{"compound": "Hf₃ZrTe₃S₂Se₃", "space_group": "Cm", "method": "r²SCAN+D3(BJ)", "conventional cell volume [Å³]": 646.1, "number of formula units Z": 2}
{"compound": "SrAl2ZrO6", "space_group": "P4/mmm", "method": "rigid-ion Morse (force field)", "conventional cell volume (Z = 1) [Å³]": 101.7}
{"compound": "Mg₂HgZnTe₄", "space_group": "Pmm2", "method": "N12", "conventional cell volume (8 atoms) [Å³]": 258.4}
{"compound": "NbAg", "space_group": "Pmma", "method": "DFT-r2SCAN", "conventional cell volume (Z = 2) [Å³]": 69.36}
{"compound": "MgCd4STe4", "space_group": "Cm", "method": "DFT-PBE", "conventional cell volume (20 atoms) [Å³]": 671.7}
{"compound": "Ca2Si2S3Te3", "space_group": "C2/m", "method": "rev-vdW-DF2", "conventional cell volume (20 atoms) [Å³]": 490.7}
{"compound": "Zr₆MnS₂", "space_group": "P6̄2m", "method": "DFT-r2SCAN", "conventional cell volume (Z = 1) [Å³]": 168.0}
{"compound": "MnRu", "space_group": "Pm3̄m", "method": "PET-OMat-S (machine-learned potential)", "conventional cell volume (Z = 1) [Å³]": 26.82}
{"compound": "MnFePtPd₅", "space_group": "Pmmm", "method": "MACE-MPA-0 (machine-learned potential)", "conventional cell volume [Å³]": 120.6, "number of atoms in the cell": 8, "volume per atom [Å³]": 15.07}
{"compound": "Li₂HgSnS₂Te₂", "space_group": "C2", "method": "DFT-HSE06", "conventional cell volume (Z = 2) [Å³]": 441.1}
{"compound": "BeCd₄Te₅", "space_group": "I4̄", "method": "mBEEF", "conventional cell volume [Å³]": 645.1, "number of formula units Z": 2}
{"compound": "VGeW", "space_group": "I4mm", "method": "DFT-r2SCAN", "conventional cell volume (Z = 2) [Å³]": 86.71}